With r2SCAN, we obtain for Tb3O4F [R-3m] (remark: 4f moments left out) a magnetic moment of 0.0 μB per atom.
Calculations on CaRuPb2O6 [R-3] with HSE06 yield a magnetic moment of 0.2 μB per atom.
With HSE06+D3, we obtain for rhombohedral platinum diphosphide [R-3m, no. 166] a magnetic moment of 0.0 μB per atom.
Calculations on monoclinic AmB2Ba2O6 [C2/m, no. 12] with r2SCAN yield a magnetic moment of 0.6 μB per atom.